| formula | space group | method | result | measured |
|---|---|---|---|---|
| BiIn₂RuO₈ | Cmmm | r²SCAN shifted to the HSE06 gap | n_∞ 2.62; optical dielectric constant 6.84; refractive index at 589 nm 2.97; long-wavelength refractive-index anisotropy 0.614; birefringence value (Δn) at λ = 589 nm 1.032; direct optical absorption onset E_onset at 1 μm⁻¹ 1.82 eV | - |
| TlMgF5 | C2/c | r²SCAN shifted to the HSE06 gap | n_∞ 1.51; optical dielectric constant 2.29; refractive index at 589 nm 1.53; long-wavelength refractive-index anisotropy 0.041; birefringence value (Δn) at λ = 589 nm 0.044; Abbe number 49 | - |
| Ca2SiO4 | C2 | r²SCAN shifted to the HSE06 gap | n_∞ 1.71; optical dielectric constant 2.92; refractive index at 589 nm 1.73; long-wavelength refractive-index anisotropy 0.021; birefringence value (Δn) at λ = 589 nm 0.022; Abbe number 56 | Ca2SiO4 (β (larnite), P21/c): refractive index = 1.715 (at 589 nm); Ca2SiO4 (β, P21/c): size of the birefringence = 0.016 |
| C₁₅H₁₈O₂S | P2₁ | r²SCAN+rVV10 shifted to the HSE06 gap | n_∞ 1.73; optical dielectric constant 3.00; refractive index at 589 nm 1.77; long-wavelength refractive-index anisotropy 0.202; birefringence value (Δn) at λ = 589 nm 0.237; Abbe number 24 | - |
| perovskite Mn₂FeSbO₆ | - | r²SCAN+U shifted to the HSE06 gap | n_∞ 2.13; optical dielectric constant 4.53; refractive index at 589 nm 2.23; long-wavelength refractive-index anisotropy 0.040; birefringence value (Δn) at λ = 589 nm 0.064; Abbe number 11 | - |
| neodymium oxyorthosilicate | P2₁/c | r²SCAN shifted to the HSE06 gap | n_∞ 1.86; optical dielectric constant 3.44; refractive index at 589 nm 1.88; long-wavelength refractive-index anisotropy 0.039; birefringence value (Δn) at λ = 589 nm 0.042; Abbe number 51 | - |
| TlSrMnBr₅ | C2/c | r²SCAN+U+rVV10 shifted to the HSE06 gap | n_∞ 1.82; optical dielectric constant 3.32; refractive index at 589 nm 1.87; long-wavelength refractive-index anisotropy 0.052; birefringence value (Δn) at λ = 589 nm 0.058; Abbe number 26 | - |
| Na3Zn2SbO6 | C2/m | r²SCAN shifted to the HSE06 gap | n_∞ 1.80; optical dielectric constant 3.24; refractive index at 589 nm 1.83; long-wavelength refractive-index anisotropy 0.068; birefringence value (Δn) at λ = 589 nm 0.073; Abbe number 41 | - |